DFT results

Crystal; Method; Remark; Result
Pm-3m CsBr(100) on Fm-3m MgSe(100); r2SCAN+rVV10; -; "work of separation W_sep 0.222 J/m2; minimum distance across the interface d_min 2.73 Å; interface dipole (ID) -0.0787 eV"
MoSe2(0001) [P6_3/mmc] grown on AlGa3N4(010) [Cm] [wurtzite (11-20)]; r2SCAN+rVV10; -; "work of separation W_sep 0.39 J/m2; minimum distance across the interface d_min 3.04 Å; interface dipole (ID) -0.36 eV"
Zr(0001) on top of KBr(110); r2SCAN+rVV10; this method failed a lab check: a work of adhesion's change between two substrates; "work of separation W_sep 0.65 J/m2; min(W_sep, 2γ_metal) 0.65 J/m2; equilibrium wetting angle θeq 132 degrees"
Ni(111) on top of Li3PO4(110); r2SCAN+rVV10; this method failed a lab check: a work of adhesion's change between two substrates; "work of separation W_sep 0.600 J/m2; min(W_sep, 2γ_metal) 0.596 J/m2; equilibrium wetting angle θeq 139 degrees"
Fm-3m Ag(111) on Pm-3n V3Sn(110), fit 3; r2SCAN+rVV10; -; "work of separation W_sep 2.95 J/m2; minimum distance across the interface d_min 2.60 Å; junction contact potential 0.773 eV"
InP(111)B [F-43m] grown on CaCd2P2(0001) [P-3m1]; r2SCAN+rVV10; -; "work of separation W_sep 1.13 J/m2; minimum distance across the interface d_min 2.45 Å; interface dipole (ID) 0.0407 eV"
Cmcm SrSn(010) on Fm-3m KF(100); r2SCAN+rVV10; this method failed a lab check: work of separation; work of separation W_sep 0.340 J/m2
Ir(111) [Fm-3m] grown on CdO(100) [Fm-3m]; r2SCAN+rVV10; this method failed a lab check: work of separation; work of separation W_sep 1.79 J/m2
Pb(111) on top of Al-terminated V2AlC(0001); r2SCAN+rVV10; -; "work of separation W_sep 1.33 J/m2; min(W_sep, 2γ_metal) 0.93 J/m2; equilibrium wetting angle θeq 0 degrees; interlayer distance at the interface 2.67 Å"
InGaP2(112) [P-4m2] [zincblende (110)] grown on Ga2AsP(100) [P-4m2] [zincblende (110)], coincidence cell 3; r2SCAN+rVV10; -; "ideal work of separation 1.97 J/m2; closest atomic contact across the interface 2.34 Å; interfacial dipole step Δ_dip -0.08 eV"
HfTe5(010) [Cmcm] grown on Ta(111) [Im-3m]; r2SCAN+rVV10; -; "work of separation W_sep 2.50 J/m2; minimum distance across the interface d_min 2.70 Å; junction contact potential 0.664 eV"
WSi2(001) [I4/mmm] grown on MgAu(100) [Pm-3m], coincidence cell 3; r2SCAN+rVV10; -; "work of separation W_sep 2.56 J/m2; minimum distance across the interface d_min 2.35 Å; junction contact potential -0.234 eV"
P63mc ZnS(0001)A [4H polytype] on P-421m BaTe3(100); r2SCAN+rVV10; -; "work of separation W_sep 0.708 J/m2; minimum distance across the interface d_min 2.42 Å; interface dipole (ID) 0.400 eV"
MoO2(10-1) [P2_1/c] grown on W2B(101) [I4/mcm]; r2SCAN+rVV10; -; "work of separation W_sep 3.08 J/m2; minimum distance across the interface d_min 1.88 Å; junction contact potential 1.71 eV"
Mg(0001) [P6_3/mmc] grown on Li2AgSb(110) [F-43m]; r2SCAN+rVV10; this method failed a lab check: work of separation; work of separation W_sep 0.886 J/m2
ThOSe(001) [P4/nmm] grown on InGaP2(001) [P-4m2] [zincblende (100)]; r2SCAN+rVV10; -; "work of separation W_sep 0.805 J/m2; minimum distance across the interface d_min 2.69 Å; interface dipole (ID) 0.0617 eV"
HoHg(100) [Pm-3m] grown on BaHfN2(001) [P4/nmm]; r2SCAN+rVV10; this method failed a lab check: work of separation; work of separation W_sep 1.40 J/m2
Rh(111) on top of Ca-terminated CaSnO3(010); r2SCAN+rVV10; this method failed a lab check: a work of adhesion's change between two substrates; "work of separation W_sep 1.25 J/m2; min(W_sep, 2γ_metal) 1.25 J/m2; equilibrium wetting angle θeq 122 degrees"
Au(100) [Fm-3m] grown on Y2Si2O7(110) [C2/m]; r2SCAN+rVV10; this method failed a lab check: work of separation; work of separation W_sep 0.755 J/m2
W(110) [Im-3m] grown on Mo2B(001) [I4/mcm]; r2SCAN+rVV10; -; "work of separation W_sep 6.31 J/m2; minimum distance across the interface d_min 2.20 Å; junction contact potential 0.01 eV"
Ge2ON2(110) [Cmc2_1] grown on IrF3(01-12) [R-3c]; r2SCAN+rVV10; -; "work of separation W_sep 2.05 J/m2; minimum distance across the interface d_min 1.86 Å; interface dipole (ID) -2.57 eV"
P-3m1 Rb2PtC2(10-10) on Cmcm La3TaO7(100); r2SCAN+rVV10; -; "work of separation W_sep 1.37 J/m2; minimum distance across the interface d_min 2.68 Å; interface dipole (ID) -0.142 eV"
Im-3m Nb(110) on C2/m Hf2Te(001); r2SCAN+rVV10; -; "work of separation W_sep 2.35 J/m2; minimum distance across the interface d_min 2.66 Å; junction contact potential 1.20 eV"
IrO2(110) [P4_2/mnm] grown on W(100) [Im-3m], coincidence cell 2; r2SCAN+rVV10; -; "work of separation W_sep 5.36 J/m2; minimum distance across the interface d_min 2.04 Å; junction contact potential 1.78 eV"